Computed values

Q: What does r2SCAN meta-GGA give for V7Au (space group Pm-3)?
A: The density of states at the Fermi level with spin-orbit coupling is 1.19 per eV per atom.

Task: estimate the r2SCAN + SOC result for luzonite Ga3AlAs4 (space group P-43m).
Answer: depth of the split-off band below the valence-band maximum 0.32 eV, valence-band spin splitting Δ_v 0.00 meV and conduction band spin-splitting energy 0.00 meV

Task: estimate the r2SCAN+rVV10 result for the Nb3SiTe6(0 1 0) surface (space group Pnma) (3 Te termination above Nb3Si).
Answer: displacement of surface tellurium atoms away from the middle of the slab 0.00 angstrom

Q: What does DFT (PBEsol) give for Zr2VFe3 (space group P63/mmc)?
A: The density of states within about 0.4 eV of the Fermi energy is 1.155 states/eV per atom, the spin polarization around the Fermi energy is -14.26 % and the largest atomic spin magnetic moment is 1.090 μ_B.

Q: What does r2SCAN with HSE06 band edges give for the carbon vacancy in ScAlCO (space group P63mc) (in the growth limit that most favours this defect) (remark: further charges may be stable)?
A: The charge-state +2 formation energy (E_F at the VB maximum) is -0.75 eV and the charge-state +1 formation energy (E_F at the VB maximum) is 0.85 eV.

Task: estimate the r2SCAN meta-GGA result for CsScTe3O8 (space group P-1).
Answer: ΔE_hull 0.0 meV atom⁻¹, cohesive energy 4.42 eV per atom, mass density 4.84 g cm⁻³ and ΔH_f (incl. SOC) -1.776 eV per atom

Q: What does PET-OMat-S (machine-learned potential) give for Mg5PdAl (space group P4/mmm)?
A: The B_0 is 52 GPa.

Task: estimate the MS-B86bl result for a 2D sheet of LuScS2Br2 (space group Pmm2) (layer count 1).
Answer: computed minimum direct band gap 2.724 eV

Task: estimate the r2SCAN+rVV10 result for TaNiS5 (space group Cmcm).
Answer: RMS atomic displacement (Ni, a axis, 298 K) 0.076 angstrom, √⟨u_b²⟩ of Ni at 298 K 0.097 angstrom, u_rms,∥c(Ni, 298 K) 0.072 angstrom, RMS atomic displacement (Ta, a axis, 298 K) 0.064 angstrom, √⟨u_b²⟩ of Ta at 298 K 0.092 angstrom and u_rms,∥c(Ta, 298 K) 0.072 angstrom

Task: estimate the r2SCAN with HSE06 band edges result for sulfur replacing nitrogen in phenacite-type germanium(IV) nitride (6h site at (0.33, 0.3, 0.25)) (remark: further charges may be stable).
Answer: (0/+) thermodynamic transition level above the valence band edge 3.32 eV

Q: What does r2SCAN+U give for ScV2O6 (space group Cm)?
A: The second-order elastic constant C46 is -24.2 GPa.

Q: What does r2SCAN meta-GGA give for ScZrTi (space group P-3m1)?
A: The B_0 is 83 GPa.

Q: What does Boltzmann equation in PET-OMat, on a structure that the potential relaxed and DFT didn't give for FeGeO3F (space group Amm2) (temperature: 300, grain: 20)?
A: The ratio of coherences' conductivity κ_C to total lattice thermal conductivity at 300 K (Boltzmann equation, machine-learned force field) is 1.25 %, the MLIP-BTE ratio of four-phonon to total scattering for heat-conducting modes at T = 300 K is 4.9 %, the Λ at κ_cum/κ_L = 0.5 (MLP-based phonon BTE, 300 K) is 30.5 nm, the a-axis lattice thermal conductivity at 300 K (BTE, machine-learned potential) is 31.87 W/(m·K), the phononic thermal conductivity κ_ph parallel to the crystallographic b axis at 300 K from the BTE with a machine learning potential (MLP) is 14.01 W/(m·K) and the c-axis lattice thermal conductivity at 300 K from the Boltzmann transport equation with a machine-learned potential is 6.91 W/(m·K).

Q: What does r2SCAN meta-GGA give for Nb2RuB2 (space group P4/mnc)?
A: The atomic volume is 12 Å³/atom.

Task: estimate the r2SCAN meta-GGA result for pentlandite-type Co8RhS8.
Answer: one-dimensional r.m.s. amplitude of vibration of cobalt atoms at 0 K 0.038 angstrom, one-dimensional r.m.s. amplitude of vibration of rhodium atoms at 0 K 0.033 angstrom and one-dimensional r.m.s. amplitude of vibration of sulfur atoms at 0 K 0.043 angstrom

Task: estimate the r2SCAN+U result for SrV4O10 (space group P-1).
Answer: μ_0M 0.12 T

Task: estimate the r2SCAN meta-GGA result for the (001) surface of Sc3Mg2 (space group P4/mmm) (ending in Sc over Mg, Sc, Mg and Sc and, on the other side, ending in Mg over Sc and Sc).
Answer: average surface energy 1.11 J/m2 and half the trace of the mean surface stress tensor (tensile positive) 1.7 N/m

Q: What does HSE06 hybrid DFT give for SrMgAl4C4 (space group P2/m)?
A: The computed band gap is 1.7 eV.

Task: estimate the r2SCAN with HSE06 band edges result for chlorine replacing oxygen in lithium ditungstate (space group P-1) (Wyckoff 2i, x = 0.08, y = 0.71, z = 0.87, growth conditions giving the defect its lowest formation energy) (remark: further charges may be stable).
Answer: charge-state 0 formation energy (E_F at the VB maximum) 1.58 eV

Q: What does r2SCAN meta-GGA give for the (102) surface of Ba3SrF8 (space group I4/mmm) (ending in Ba3SrF8 over Ba3SrF8)?
A: The energy of occupied surface states above the valence band maximum is 0.47 eV and the mean of the two principal surface stresses (tension positive) is 0.3 N/m.

Q: What does r2SCAN meta-GGA give for Mg2Pd3Sn3 (space group P63/mcm)?
A: The ω_p is 5.11 eV, the √⟨v_F²⟩ is 7.53 ×10⁵ m/s, the ρλ is 15.2 ×10⁻¹⁶ Ω m², the plasma frequency along the direction where it is lowest is 4.87 eV, the ω_p,max is 5.23 eV and the figure of merit ρλ along the optimal transport axis is 14.8 ×10⁻¹⁶ Ω m².

Task: estimate the r2SCAN shifted to the HSE06 gap result for K3Tl3PtO8 (space group R-3m).
Answer: n(E ⊥ c) at 589 nm 2.44 and n (E ∥ c, λ = 589 nm) 2.04

Q: What does r2SCAN + SOC give for Mn3Pd3Pt2 (space group Cmmm)?
A: The orbital moment of Pt for a-axis magnetisation is 0.007 μ_B.

Q: What does r2SCAN+rVV10 with HSE06 band edges give for phosphorus replacing carbon in Sc2CF2 (space group P-3m1) (in the growth limit that most favours this defect) (remark: further charges may be stable)?
A: The charge-state 0 formation energy (E_F at the VB maximum) is 2.02 eV.